Calculated properties

| crystal | symmetry | functional | remark | result |
|---|---|---|---|---|
| cubic RuSn | No. 198 | r2SCANh | - | net moment 0.00 μB/formula unit |
| triclinic Ni<sub>6</sub>AgCu | No. 2 | HISS | another spin order may be lower | total magnetic moment per formula unit 5.10 μB |
| orthorhombic LaY<sub>2</sub>Si<sub>2</sub>Te | No. 59 | r2SCAN meta-GGA | - | total magnetic moment 0.00 μB per formula unit |
| ReMnIr2 | Pmm2 | r2SCAN meta-GGA | - | total magnetic moment 0.00 μB/formula unit |
| monoclinic Sr<sub>2</sub>Pr<sub>2</sub>FeGa<sub>2</sub>ReO<sub>12</sub> | No. 15 | r2SCAN meta-GGA | 4f moments left out | total magnetic moment per formula unit 0.00 μB |
| rhombohedral KNdSe<sub>2</sub> | No. 166 | r2SCAN+SOC | another spin order may be lower | magnetic moment per formula unit 2.99 μB |
| tetragonal CaNi<sub>9</sub>O<sub>10</sub> | No. 123 | r2SCAN+U+rVV10 | - | total magnetic moment per formula unit 0.00 μB |
| orthorhombic Fe<sub>3</sub>GeO<sub>5</sub> | No. 31 | r2SCAN meta-GGA | - | net magnetic moment 0.00 μB per formula unit |
| monoclinic SrLaCl<sub>5</sub> | No. 15 | r2SCAN meta-GGA | - | net magnetic moment 0.00 μB per formula unit |
| trigonal Ta<sub>12</sub>InGa<sub>3</sub>C<sub>8</sub>Sb | No. 156 | r2SCAN meta-GGA | - | magnetic moment 0.00 μB/formula unit |
| MgAlVO4 | P41 | r2SCAN+U | - | total spin moment 0.00 μB per formula unit |
| rhombohedral TiSnF<sub>6</sub> | No. 148 | r2SCAN meta-GGA | - | total magnetic moment 0.00 μB per formula unit |